Q: What does r2SCAN+rVV10 give for TaMo (space group Pm-3m)?
A: The unit-cell volume is 32.98 Å³ and the number of atoms in the cell is 2.

Q: What does PET-OMAD-S (machine-learned potential) give for triclinic Ba2SiGeTe6 (space group P1)?
A: The unit-cell volume is 353.0 Å³, the number of formula units Z is 1 and the volume per atom is 35.30 Å³.

Task: estimate the r2SCAN+rVV10 result for tetragonal CoIr2S5 (space group I-4).
Answer: unit-cell volume (128 atoms) 2278 Å³

Task: estimate the r2SCAN meta-GGA result for tetragonal Cu4TiS4 (space group I-42m).
Answer: unit-cell volume 309.2 Å³, number of formula units Z 2 and volume per atom 17.18 Å³

Task: estimate the r2SCAN meta-GGA result for rhombohedral CdAlSbSe (space group R3m).
Answer: unit-cell volume (hexagonal axes) 348.1 Å³, number of formula units Z 3 and volume per atom 29.01 Å³

Q: What does PET-OMat-S (machine-learned potential) give for tetragonal Ba2LiAg3In4 (space group P-4m2)?
A: The unit-cell volume (10 atoms) is 279.5 Å³.

Q: What does r2SCAN meta-GGA give for rhombohedral Hf2Ir3Si (space group R-3m)?
A: The unit-cell volume (hexagonal axes, 18 atoms) is 286.9 Å³ and the volume per atom is 15.94 Å³.

Task: estimate the PET-OMAD-S (machine-learned potential) result for rhombohedral Y3GaO6 (space group R3).
Answer: unit-cell volume (hexagonal axes, Z = 3) 388.4 Å³

Q: What does r2SCAN meta-GGA give for tetragonal Fe5Sn (space group P4/mmm)?
A: The unit-cell volume is 80.33 Å³ and the number of formula units Z is 1.

Q: What does BEEF-vdW give for monoclinic Hf2S3Te (space group Pm)?
A: The unit-cell volume (6 atoms) is 160.5 Å³.

Q: What does HSEsol give for tetragonal CdSnS2 (space group P4/mmm)?
A: The unit-cell volume is 85.86 Å³ and the number of atoms in the cell is 4.

Q: What does DFT-LDA give for tetragonal CdZrN2 (space group I41/amd)?
A: The unit-cell volume is 199.7 Å³, the number of atoms in the cell is 16 and the volume per atom is 12.48 Å³.

Q: What does vdW-DF2 give for cubic plutonium telluride (space group Pm-3m)?
A: The unit-cell volume is 63.34 Å³ and the number of formula units Z is 1.

Q: What does r2SCAN+rVV10 give for trigonal KAgInBr6 (space group P312)?
A: The unit-cell volume (Z = 1) is 292.8 Å³.

Q: What does PET-MAD-S 1.6 (machine-learned potential) give for tetragonal CaGa4 (space group I4/mmm)?
A: The unit-cell volume is 199.3 Å³, the number of atoms in the cell is 10 and the volume per atom is 19.93 Å³.

Task: estimate the HSE06 hybrid DFT result for B2 PdCu.
Answer: unit-cell volume (Z = 1) 27.03 Å³